formula  symmetry  method  result
YFe2BC  Cmcm  r²SCAN  principal EFG component Vzz at the Y site 6.40 ×10²¹ V/m²; electric field gradient asymmetry η at the yttrium nucleus 0.02; principal EFG component Vzz at the Fe site 2.97 ×10²¹ V/m²; electric field gradient asymmetry η at the iron nucleus 0.48; principal EFG component Vzz at the B site 0.81 ×10²¹ V/m²; electric field gradient asymmetry η at the boron nucleus 0.15
Ga₆Ta₁₀B  P3̄1m, no. 162  r²SCAN  principal EFG component Vzz at the Ga site -6.30 ×10²¹ V/m²; electric field gradient asymmetry η at the gallium nucleus 0.96; modulus of the gallium nuclear quadrupole coupling e²Qq/h 26.0 MHz; highest zero-field quadrupole resonance frequency of the Ga nuclei 14.9 MHz; principal EFG component Vzz at the B site -0.24 ×10²¹ V/m²; electric field gradient asymmetry η at the boron nucleus 0.00
ZnSnS₂O₈  R3̄, no. 148  r²SCAN  principal EFG component Vzz at the Zn site -1.00 ×10²¹ V/m²; electric field gradient asymmetry η at the zinc nucleus 0.00; modulus of the zinc nuclear quadrupole coupling e²Qq/h 2.94 MHz; highest zero-field quadrupole resonance frequency of the Zn nuclei 0.883 MHz; principal EFG component Vzz at the Sn site 2.44 ×10²¹ V/m²; electric field gradient asymmetry η at the tin nucleus 0.00
Ag₂NCl₃  C2/m, no. 12  r2SCAN+rVV10  principal EFG component Vzz at the N site -10.5 ×10²¹ V/m²; electric field gradient asymmetry η at the nitrogen nucleus 0.00; modulus of the nitrogen nuclear quadrupole coupling e²Qq/h 5.18 MHz; highest zero-field quadrupole resonance frequency of the N nuclei 3.89 MHz
Mn₂Nb  P6₃/mmc, no. 194  r²SCAN  principal EFG component Vzz at the Nb site -3.31 ×10²¹ V/m²; electric field gradient asymmetry η at the niobium nucleus 0.72; modulus of the niobium nuclear quadrupole coupling e²Qq/h 25.6 MHz; highest zero-field quadrupole resonance frequency of the Nb nuclei 4.09 MHz
CuMgLaGe₂  I4̄m2, no. 119  r²SCAN  principal EFG component Vzz at the Ge site 10.9 ×10²¹ V/m²; electric field gradient asymmetry η at the germanium nucleus 0.69; modulus of the germanium nuclear quadrupole coupling e²Qq/h 51.6 MHz; highest zero-field quadrupole resonance frequency of the Ge nuclei 8.26 MHz
NiFrPS₄  I4/mcm, no. 140  r2SCAN+rVV10  principal EFG component Vzz at the Fr site 17.2 ×10²¹ V/m²; electric field gradient asymmetry η at the francium nucleus 0.00; principal EFG component Vzz at the Ni site -19.4 ×10²¹ V/m²; electric field gradient asymmetry η at the nickel nucleus 0.04; modulus of the nickel nuclear quadrupole coupling e²Qq/h 75.8 MHz; highest zero-field quadrupole resonance frequency of the Ni nuclei 37.9 MHz
SrPbIn2I6  R3  r2SCAN+rVV10  principal EFG component Vzz at the Sr site 1.02 ×10²¹ V/m²; electric field gradient asymmetry η at the strontium nucleus 0.00; modulus of the strontium nuclear quadrupole coupling e²Qq/h 7.49 MHz; highest zero-field quadrupole resonance frequency of the Sr nuclei 1.25 MHz; principal EFG component Vzz at the Pb site 1.46 ×10²¹ V/m²; electric field gradient asymmetry η at the lead nucleus 0.00